Calculated properties

formula; space group; theory; result
In₆Ag₂Ba; No. 123; DFT-r2SCAN; "unscreened plasma energy of free electrons 5.37 eV; least unscreened plasma energy over polarisations 3.50 eV; lowest plasmon 10.31 eV; plasmonic quality −ε1/ε2 at 633 nm 0.79; sunlight absorbed by an opaque piece 23 %; daylight through a 10 nm film 17 %"
ZnIrLaGe₂; No. 119; DFT-r2SCAN; "unscreened plasma energy of free electrons 3.22 eV; least unscreened plasma energy over polarisations 3.05 eV; lowest plasmon 15.23 eV; sunlight absorbed by an opaque piece 47 %; daylight through a 10 nm film 24 %; width of hyperbolic range 0.00 eV"
InSc₅Ge₂; No. 140; DFT-r2SCAN; "unscreened plasma energy of free electrons 1.59 eV; least unscreened plasma energy over polarisations 1.49 eV; lowest plasmon 14.47 eV; plasmonic quality −ε1/ε2 at 633 nm 0.01; sunlight absorbed by an opaque piece 48 %; daylight through a 10 nm film 37 %"
In₂AuTe₄; No. 156; r2SCAN+rVV10; "unscreened plasma energy of free electrons 1.82 eV; least unscreened plasma energy over polarisations 0.62 eV; lowest plasmon 14.09 eV; sunlight absorbed by an opaque piece 64 %; daylight through a 10 nm film 44 %; width of hyperbolic range 0.00 eV"
Li2SrZn2Ge2; R-3m; DFT-r2SCAN; "unscreened plasma energy of free electrons 2.73 eV; least unscreened plasma energy over polarisations 2.03 eV; lowest plasmon 12.62 eV; sunlight absorbed by an opaque piece 59 %; daylight through a 10 nm film 28 %; width of hyperbolic range 0.01 eV"
Ir₆TiMg₅; No. 71; DFT-r2SCAN; "unscreened plasma energy of free electrons 5.79 eV; least unscreened plasma energy over polarisations 4.86 eV; lowest plasmon 17.27 eV; sunlight absorbed by an opaque piece 35 %; daylight through a 10 nm film 27 %; width of hyperbolic range 0.00 eV"
AlPdIrTi; No. 216; DFT-r2SCAN; "unscreened plasma energy of free electrons 4.32 eV; lowest plasmon 17.84 eV; sunlight absorbed by an opaque piece 49 %; daylight through a 10 nm film 31 %; mean interband ε2 from 800 to 2500 nm 30"
AlCuPd₂Sc₄; No. 166; DFT-r2SCAN; "unscreened plasma energy of free electrons 3.86 eV; least unscreened plasma energy over polarisations 3.70 eV; lowest plasmon 12.93 eV; plasmonic quality −ε1/ε2 at 633 nm 0.19; sunlight absorbed by an opaque piece 42 %; daylight through a 10 nm film 46 %"
Bi₂Mg; No. 63; r2SCAN+rVV10; "unscreened plasma energy of free electrons 5.89 eV; least unscreened plasma energy over polarisations 3.65 eV; lowest plasmon 13.25 eV; plasmonic quality −ε1/ε2 at 633 nm 0.68; sunlight absorbed by an opaque piece 30 %; daylight through a 10 nm film 21 %"
Zn₄PtPd₂; No. 65; DFT-r2SCAN; "unscreened plasma energy of free electrons 5.31 eV; least unscreened plasma energy over polarisations 4.18 eV; lowest plasmon 12.04 eV; plasmonic quality −ε1/ε2 at 633 nm 0.93; sunlight absorbed by an opaque piece 31 %; daylight through a 10 nm film 35 %"
Pt₂MnZr; No. 139; DFT-r2SCAN; "unscreened plasma energy of free electrons 2.20 eV; least unscreened plasma energy over polarisations 2.14 eV; lowest plasmon 13.16 eV; plasmonic quality −ε1/ε2 at 633 nm 0.20; sunlight absorbed by an opaque piece 42 %; daylight through a 10 nm film 23 %"
Ir₄CaSi₃; No. 123; DFT-r2SCAN; "unscreened plasma energy of free electrons 5.15 eV; least unscreened plasma energy over polarisations 4.70 eV; lowest plasmon 21.16 eV; sunlight absorbed by an opaque piece 42 %; daylight through a 10 nm film 31 %; width of hyperbolic range 0.00 eV"
Ir₃La₃Si₇; No. 38; DFT-r2SCAN; "unscreened plasma energy of free electrons 3.46 eV; least unscreened plasma energy over polarisations 1.86 eV; lowest plasmon 15.94 eV; plasmonic quality −ε1/ε2 at 633 nm 0.14; sunlight absorbed by an opaque piece 43 %; daylight through a 10 nm film 29 %"
NbCuSi; I4/mmm; DFT-r2SCAN; "unscreened plasma energy of free electrons 3.05 eV; lowest plasmon 19.52 eV; sunlight absorbed by an opaque piece 45 %; daylight through a 10 nm film 22 %; width of hyperbolic range 0.00 eV; mean interband ε2 from 800 to 2500 nm 38"
Zr3RuB7; Cmcm; DFT-r2SCAN; "unscreened plasma energy of free electrons 3.47 eV; least unscreened plasma energy over polarisations 3.25 eV; lowest plasmon 21.15 eV; sunlight absorbed by an opaque piece 46 %; daylight through a 10 nm film 25 %; width of hyperbolic range 0.00 eV"
Ga₂ZnPt₄Sc; No. 123; DFT-r2SCAN; "unscreened plasma energy of free electrons 6.05 eV; least unscreened plasma energy over polarisations 2.19 eV; lowest plasmon 13.69 eV; plasmonic quality −ε1/ε2 at 633 nm 0.06; sunlight absorbed by an opaque piece 40 %; daylight through a 10 nm film 29 %"
MnSc₂Si₂; No. 127; DFT-r2SCAN; "unscreened plasma energy of free electrons 2.69 eV; lowest plasmon 16.49 eV; sunlight absorbed by an opaque piece 49 %; daylight through a 10 nm film 30 %; width of hyperbolic range 0.00 eV; mean interband ε2 from 800 to 2500 nm 31"
PtPd₆Ni; No. 123; DFT-r2SCAN; "unscreened plasma energy of free electrons 5.58 eV; least unscreened plasma energy over polarisations 5.04 eV; lowest plasmon 7.70 eV; plasmonic quality −ε1/ε2 at 633 nm 1.0; sunlight absorbed by an opaque piece 24 %; daylight through a 10 nm film 23 %"
Ga₂Zn₂Sr; No. 139; DFT-r2SCAN; "unscreened plasma energy of free electrons 6.06 eV; least unscreened plasma energy over polarisations 5.72 eV; lowest plasmon 12.31 eV; sunlight absorbed by an opaque piece 39 %; daylight through a 10 nm film 24 %; width of hyperbolic range 0.00 eV"
IrNiLa₂B₂N₂; No. 115; DFT-r2SCAN; "unscreened plasma energy of free electrons 4.15 eV; least unscreened plasma energy over polarisations 3.85 eV; lowest plasmon 12.18 eV; sunlight absorbed by an opaque piece 53 %; daylight through a 10 nm film 37 %; width of hyperbolic range 0.00 eV"
Ru₂FrO₈; No. 166; DFT-r2SCAN; "unscreened plasma energy of free electrons 0.75 eV; lowest plasmon 0.53 eV; width of clear window above plasmon 2.46 eV; sunlight absorbed by an opaque piece 84 %; daylight through a 10 nm film 93 %; width of hyperbolic range 0.02 eV"
AlCuPdHf; No. 216; DFT-r2SCAN; "unscreened plasma energy of free electrons 4.25 eV; lowest plasmon 15.47 eV; interband onset 0.42 eV; plasmonic quality −ε1/ε2 at 633 nm 0.35; sunlight absorbed by an opaque piece 48 %; daylight through a 10 nm film 39 %"
AlZnPtRh; No. 99; DFT-r2SCAN; "unscreened plasma energy of free electrons 5.31 eV; least unscreened plasma energy over polarisations 4.28 eV; lowest plasmon 19.73 eV; plasmonic quality −ε1/ε2 at 633 nm 0.19; sunlight absorbed by an opaque piece 39 %; daylight through a 10 nm film 31 %"
In₂Sr₆O; No. 225; DFT-r2SCAN; "unscreened plasma energy of free electrons 2.44 eV; lowest plasmon 7.97 eV; plasmonic quality −ε1/ε2 at 633 nm 0.01; sunlight absorbed by an opaque piece 54 %; daylight through a 10 nm film 39 %; mean interband ε2 from 800 to 2500 nm 11"